Calculated properties

At the r2SCAN+U+rVV10 level, Ba2CrCl6 (space group P21/c) shows a local magnetic moment on Cr of 3.43 μB.